When orthorhombic CrVTi (Imma, #74) (lattice fixed to that of TiTaCr) is calculated with r2SCAN, the mean nearest-neighbor separation is 2.619 Å and the mean distance between the vanadium site and the 16 closest atoms is 3.001 Å. When tetragonal PdTi (P4/nmm, #129) (lattice fixed to that of TiAg) is calculated with PBEsol, the mean nearest-neighbor separation is 2.750 Å and the mean distance between the palladium site and the 12 closest atoms is 2.881 Å. When ZrGa2-type Al₂Ti ([001], [010] shear strain component = +4.5%) is calculated with r2SCAN, the mean nearest-neighbor separation is 2.699 Å, the shortest Ti–neighbor distance in the first coordination shell is 2.685 Å and the first-shell Ti bond distance (max.) is 2.988 Å. When Sr6ZrO8 (Fm-3m) (+4.5% uniaxial strain along [111], other dimensions held) is calculated with r2SCAN, the mean nearest-neighbor separation is 2.375 Å, the shortest Sr–neighbor distance in the first coordination shell is 2.559 Å and the first-shell Sr bond distance (max.) is 2.634 Å.